{"formula": "Cu₂AlCo", "sg": "P4mm", "xc": "EAM (force field)", "remark": "doubtful: it relaxed to a cell whose proportions differ from the given one's by over 8%", "unit cell volume [Å³]": 51.30, "number of atoms in the cell": 4}
{"formula": "Al₂Sc₃YN₆", "sg": "Cm", "xc": "MACE-MPA-0 (machine-learned potential)", "volume of the conventional unit cell (Z = 2) [Å³]": 266.6, "volume per atom [Å³]": 11.11}
{"formula": "Mn2CdZnO4", "sg": "I-42m", "xc": "r2SCAN meta-GGA", "remark": "not the ground state", "unit cell volume [Å³]": 216.9, "number of formula units Z": 2}
{"formula": "Rb₃N₂Br₉", "sg": "P4/mmm", "xc": "r2SCAN meta-GGA", "conventional cell volume [Å³]": 591.4, "number of atoms in the cell": 14}
{"formula": "CuCoLa₂O₆", "sg": "R3̄", "xc": "r2SCAN meta-GGA", "remark": "doubtful", "unit cell volume (hexagonal axes, 30 atoms) [Å³]": 347.7}
{"formula": "NpTe₂", "sg": "P4/nmm", "xc": "r²SCAN+rVV10", "unit-cell volume (6 atoms) [Å³]": 179.8}
{"formula": "Sc2NiCu6", "sg": "C2/m", "xc": "r²SCAN+rVV10", "unit cell volume (18 atoms) [Å³]": 237.8}
{"formula": "Ni₃Zr₃Sb₄", "sg": "I4̄3d", "xc": "r2SCAN meta-GGA", "cell volume V (Z = 4) [Å³]": 752.0, "volume per atom [Å³]": 18.80}
{"formula": "Gd₃Si₂O₈Br", "sg": "Ima2", "xc": "r2SCAN meta-GGA", "cell volume (56 atoms) [Å³]": 793.5}
{"formula": "Sc₄CaBaO₈", "sg": "F4̄3m", "xc": "r2SCAN meta-GGA", "volume of the conventional unit cell [Å³]": 801.4, "number of formula units Z": 4}
{"formula": "CdB₆O₁₀", "sg": "P2₁3", "xc": "r2SCAN meta-GGA", "conventional cell volume (68 atoms) [Å³]": 724.9, "volume per atom [Å³]": 10.66}
{"formula": "low-temperature Sn₂Ni₃", "xc": "PET-OMat-S (machine-learned potential)", "unit-cell volume (Z = 4) [Å³]": 305.8}
{"formula": "Nb₂AsSe₂", "sg": "P6₃/mmc", "xc": "r2SCAN meta-GGA", "unit cell volume [Å³]": 205.0, "number of atoms in the cell": 10}
{"formula": "CrLa₂MgO₆", "sg": "P1̄", "xc": "PBE+U", "conventional cell volume [Å³]": 121.2, "number of formula units Z": 1}
{"formula": "GaAlAs₂", "sg": "Pm", "xc": "DFT (PBEsol)", "volume of the unit cell [Å³]": 367.8, "number of formula units Z": 4}
{"formula": "AgAu₂Mg₂", "sg": "P4/mbm", "xc": "DFT (PBEsol)", "unit-cell volume [Å³]": 180.8, "number of atoms in the cell": 10, "volume per atom [Å³]": 18.08}
{"formula": "CdSiF6", "sg": "R-3", "xc": "DFT-LDA", "cell volume V (hexagonal axes, 24 atoms) [Å³]": 273.2}
{"formula": "SnInTlHgBr₄", "sg": "Cm", "xc": "r2SCAN meta-GGA", "volume of the unit cell (Z = 2) [Å³]": 533.8, "volume per atom [Å³]": 33.36}
{"formula": "YCl₃ (yttrium chloride)", "sg": "C2/m", "xc": "PBE+D3(BJ)", "volume of the unit cell (16 atoms) [Å³]": 472.4}
{"formula": "NbScSi", "sg": "P4/nmm", "xc": "MACE-MPA-0 (machine-learned potential)", "unit cell volume [Å³]": 110.2, "number of atoms in the cell": 6}
{"formula": "In₄NP₂As", "sg": "P3m1", "xc": "HSE06 hybrid DFT", "volume of the conventional unit cell (8 atoms) [Å³]": 188.9, "volume per atom [Å³]": 23.62}
{"formula": "tetragonal strontium hafnate", "xc": "MACE-MPA-0 (machine-learned potential)", "unit cell volume (20 atoms) [Å³]": 278.9}
{"formula": "Li4V5O8(AsO4)3", "sg": "Pm", "xc": "r²SCAN+U", "volume of the conventional unit cell [Å³]": 387.5, "number of atoms in the cell": 32}
{"formula": "cubic SrMoO3", "sg": "Pm-3m", "xc": "DFT (PBE)", "conventional cell volume (5 atoms) [Å³]": 63.87, "volume per atom [Å³]": 12.77}
{"formula": "NbMo", "sg": "R-3m", "xc": "r²SCAN+SOC", "conventional cell volume (hexagonal axes) [Å³]": 103.2, "number of formula units Z": 3, "volume per atom [Å³]": 17.20}
{"formula": "ZnCs₂Te₂", "sg": "Ibam", "xc": "r²SCAN+rVV10", "unit-cell volume (Z = 4) [Å³]": 838.0}
{"formula": "CdMoTi₂", "sg": "Fm3̄m", "xc": "r²SCAN+rVV10", "unit cell volume (16 atoms) [Å³]": 267.2, "volume per atom [Å³]": 16.70}
{"formula": "K3NbO2SeS", "sg": "Cmc21", "xc": "r2SCAN meta-GGA", "conventional cell volume (32 atoms) [Å³]": 903.4}
{"formula": "Sr₆Te₂S₃Se", "sg": "C2", "xc": "PET-OMAD-S (machine-learned potential)", "cell volume V [Å³]": 724.7, "number of formula units Z": 2}
{"formula": "Rh₂P (dirhodium phosphide)", "sg": "Fm3̄m", "xc": "DFT (PBEsol)", "cell volume V (12 atoms) [Å³]": 164.8}
{"formula": "Nb₂BiGe₂Sb", "sg": "P4mm", "xc": "DFT (PBEsol)", "unit-cell volume (6 atoms) [Å³]": 115.7}
{"formula": "Ca₇Sb₃O₂", "sg": "I4/mmm", "xc": "DFT (PBEsol)", "volume of the conventional unit cell (24 atoms) [Å³]": 565.1}